DFT results

Crystal, Symmetry, Theory, Result
monoclinic intermetallic In5Sn6, C2/m, r2SCAN, first-neighbor distance r(In–Sn) 3.08 angstrom
Ta2Mn3Ru, P63/mmc, r2SCAN, minimum Mn–Mn interatomic distance 2.39 angstrom; first-neighbor distance r(Mn–Ru) 2.51 angstrom; first-neighbor distance r(Ta–Mn) 2.87 angstrom
Sc6Ni2Ge, Immm, r2SCAN, minimum Ni–Ni interatomic distance 2.42 angstrom; first-neighbor distance r(Sc–Ni) 2.50 angstrom; first-neighbor distance r(Sc–Ge) 2.78 angstrom
tetragonal intermetallic FeAgZn4, P4/mmm, r2SCAN, first-neighbor distance r(Fe–Zn) 2.62 angstrom; minimum Zn–Zn interatomic distance 2.68 angstrom; minimum Ag–Ag interatomic distance 2.73 angstrom
monoclinic Cs3S3Si, C2/m, r2SCAN+rVV10, first-neighbor distance r(Si–S) 2.15 angstrom; first-neighbor distance r(Cs–S) 3.41 angstrom
Tl2CuI3, Pnnm, r2SCAN+rVV10, minimum Cu–Cu interatomic distance 2.51 angstrom; first-neighbor distance r(Cu–I) 2.63 angstrom; first-neighbor distance r(Tl–Cu) 3.42 angstrom
tetragonal intermetallic Ba4Ag, P4/nbm, r2SCAN, first-neighbor distance r(Ba–Ag) 3.61 angstrom
Pd6InSb2, P-62m, r2SCAN, first-neighbor distance r(Pd–Sb) 2.62 angstrom; first-neighbor distance r(Pd–In) 2.71 angstrom
monoclinic intermetallic La3RuPt, P21/c, r2SCAN, first-neighbor distance r(La–Ru) 2.68 angstrom; first-neighbor distance r(La–Pt) 2.99 angstrom
BiCoTeO6, P-31c, r2SCAN+U, first-neighbor distance r(Co–O) 1.91 angstrom; first-neighbor distance r(Te–O) 1.93 angstrom; first-neighbor distance r(Bi–O) 2.37 angstrom
trigonal Cr4V2O9 (chromium vanadium oxide), P-3c1, r2SCAN+U, first-neighbor distance r(Cr–O) 1.97 angstrom; first-neighbor distance r(V–O) 1.97 angstrom
Nb2MoTe2Se4, R3m, r2SCAN+rVV10, first-neighbor distance r(Nb–Se) 2.61 angstrom; first-neighbor distance r(Mo–Te) 2.71 angstrom
triclinic C12H32Cl2CuN4O8, P-1, r2SCAN+rVV10, first-neighbor distance r(N–H) 1.02 angstrom; first-neighbor distance r(H–C) 1.09 angstrom; first-neighbor distance r(O–Cl) 1.45 angstrom; first-neighbor distance r(N–C) 1.48 angstrom; first-neighbor distance r(N–Cu) 1.99 angstrom
monoclinic Tl3LaCl6 (thallium lanthanum chloride), P21/c, r2SCAN+rVV10, first-neighbor distance r(La–Cl) 2.78 angstrom; first-neighbor distance r(Tl–Cl) 3.08 angstrom
monoclinic intermetallic Ca4Zn3Ga5, Pm, r2SCAN, first-neighbor distance r(Zn–Ga) 2.56 angstrom; minimum Ga–Ga interatomic distance 2.62 angstrom; first-neighbor distance r(Ca–Zn) 3.06 angstrom; first-neighbor distance r(Ca–Ga) 3.07 angstrom
tetragonal Cu2O2S2Sr2Zn, I4/mmm, r2SCAN, first-neighbor distance r(Zn–O) 2.00 angstrom; first-neighbor distance r(Cu–S) 2.41 angstrom; first-neighbor distance r(Sr–O) 2.58 angstrom
orthorhombic CsRb2IrF6 (cesium rubidium iridium fluoride), Pmmn, r2SCAN, first-neighbor distance r(Ir–F) 2.01 angstrom; first-neighbor distance r(Rb–F) 2.74 angstrom; first-neighbor distance r(Cs–F) 2.86 angstrom
hexagonal intermetallic SrMg3Zn2, P6/mmm, r2SCAN, first-neighbor distance r(Mg–Zn) 2.82 angstrom; first-neighbor distance r(Sr–Zn) 3.34 angstrom
tetragonal intermetallic Sc2FeAg, P4/mmm, r2SCAN, first-neighbor distance r(Sc–Fe) 2.76 angstrom; first-neighbor distance r(Sc–Ag) 2.98 angstrom
Mn2OF3, Imma, r2SCAN+U, first-neighbor distance r(Mn–O) 1.90 angstrom; first-neighbor distance r(Mn–F) 2.01 angstrom
tetragonal Y2Pd4CuP3 (yttrium palladium copper phosphide), P-4m2, r2SCAN, first-neighbor distance r(Pd–P) 2.30 angstrom; first-neighbor distance r(Pd–Cu) 2.42 angstrom; first-neighbor distance r(Y–P) 3.09 angstrom
orthorhombic intermetallic HfTiNi, Cmcm, r2SCAN, first-neighbor distance r(Hf–Ni) 2.66 angstrom; first-neighbor distance r(Ti–Ni) 2.70 angstrom
Ni5CoSe8, F-43m, r2SCAN, first-neighbor distance r(Co–Se) 2.31 angstrom; first-neighbor distance r(Ni–Se) 2.31 angstrom
C17H10BrNO4, P21, r2SCAN+rVV10, first-neighbor distance r(C–H) 1.08 angstrom; first-neighbor distance r(C–O) 1.21 angstrom; first-neighbor distance r(O–N) 1.22 angstrom; minimum C–C interatomic distance 1.39 angstrom; first-neighbor distance r(C–Br) 1.90 angstrom